compound & space group & method & result \\
\hline
CsKH$_6$SnO$_6$ & No. 146 & DFT (PBE) & cell volume V (hexagonal axes) 553.2 Å³; number of formula units Z 3 \\
CoPd$_2$Pt$_9$ & No. 123 & DFT (r2SCAN) & cell volume V 179.3 Å³; number of formula units Z 1 \\